First-principles data

Calculations on LaIrPdP2 (P4/nmm, #129) with r2SCAN yield a dip position in the reflection spectrum of 480 nm and a R_min at the reflectivity dip of 34 %.
With r2SCAN, we obtain for Pu2Pt (Pnma, #62) a computed band gap of 0.00 eV.
With r2SCAN+U, we obtain for KLaPuBr6 (P-31c) a net magnetic moment μ of 0.67 μB/atom.
Calculations on the δ′-niobium nitride (10-11) surface (terminated by a half-occupied layer of N over Nb) with r2SCAN yield a tensile surface stress τ averaged over in-plane directions of 3.8 N/m.
Calculations on ZnCN2 (I-42d) with r2SCAN yield a maximum zone-center phonon frequency without the nonanalytic correction of 2107 cm⁻¹, a frequency of the most intense Raman mode in the 700–1400 cm⁻¹ range of 1344 cm⁻¹, a Raman scattering efficiency of the strongest peak in the 700–1400 cm⁻¹ range of 212.5 10⁻⁹ per cm and steradian, a fraction of the full spectrum's integrated Raman intensity due to the strongest line from 700 to 1400 cm⁻¹ of 56 % and a total Raman scattering efficiency in the 700–1400 cm⁻¹ range (excluding LO modes) of 238.1 10⁻⁹ per cm and steradian.
With r2SCAN, we obtain for Sc2GeO5 (C2/c, #15) a stiffness matrix element C46 of 12.4 GPa.
Calculations on SrHfTeO6 (P-31c, #163) (T = 300 K) with r2SCAN yield a phonon frequency at 50% of cumulative κ_lat (grain size 100 nm) of 67 cm⁻¹ and a phonon frequency at 90% of cumulative κ_lat (grain size 100 nm) of 169 cm⁻¹.
Calculations on the Hf2IrAl3 (10-10) surface (P63/mmc, #194) (4.5 Å thin film) with PBEsol yield a DOS near E_F (about ±0.2 eV) of 1.105 states/eV per atom.